Computed values

Q: What does DFT (r2SCAN) give for CrLiS2 [#166]?
A: The density is 3.21 g/cm³, the energy above competing phases is 9 meV/atom and the cohesive energy is 4.03 eV/atom.
Measurements on CrLiS2 (ordered NiAs type, P-3m1) find a density of 3.26 g/cm³ (X-ray density, X-ray diffraction).

Q: What does r2SCAN+rVV10 give for GdK3F6 [#164]?
A: The density is 3.77 g/cm³ and the cohesive energy is 4.80 eV/atom.

Task: estimate the DFT (PBE) result for CoLaGe3 [#107].
Answer: density 7.29 g/cm³, energy above competing phases -73 meV/atom, cohesive energy 4.70 eV/atom and states at Fermi level 0.39 per eV per atom

Q: What does DFT (r2SCAN) give for Sr3Ca2Al6 [P-6m2]?
A: The density is 2.78 g/cm³, the energy above competing phases is 23 meV/atom, the cohesive energy is 3.10 eV/atom and the states at Fermi level is 0.52 per eV per atom.

Q: What does r2SCAN+rVV10 give for Nb2Tl5S4Cl9 [#71]?
A: The density is 5.37 g/cm³, the energy above competing phases is -8 meV/atom and the cohesive energy is 3.73 eV/atom.

Task: estimate the DFT (r2SCAN) result for TlSb3O4I2 [#38].
Answer: density 6.56 g/cm³, energy above competing phases 107 meV/atom and cohesive energy 3.41 eV/atom

Q: What does r2SCAN+rVV10 give for Cs2VOF5 [Imm2]?
A: The density is 3.30 g/cm³, the energy above competing phases is 72 meV/atom and the cohesive energy is 4.58 eV/atom.

Task: estimate the DFT (r2SCAN) result for CoNaSi2O6 [#15].
Answer: density 3.91 g/cm³, energy above competing phases 37 meV/atom and cohesive energy 5.65 eV/atom

Q: What does DFT (PBE) give for Fe8P [#148]?
A: The density is 7.82 g/cm³, the energy above competing phases is 55 meV/atom, the cohesive energy is 4.86 eV/atom and the states at Fermi level is 0.84 per eV per atom.

Task: estimate the r2SCAN+rVV10 result for Sn2RbCl5 [#140].
Answer: density 3.70 g/cm³, energy above competing phases -16 meV/atom and cohesive energy 3.32 eV/atom

Q: What does r2SCAN+rVV10 give for Ta2PbTe4 [#166]?
A: The density is 9.11 g/cm³, the energy above competing phases is 87 meV/atom, the cohesive energy is 4.61 eV/atom and the states at Fermi level is 0.72 per eV per atom.

Task: estimate the DFT (r2SCAN) result for ZrIn3 [I4/mmm].
Answer: density 8.08 g/cm³, energy above competing phases -17 meV/atom, cohesive energy 3.56 eV/atom and states at Fermi level 0.32 per eV per atom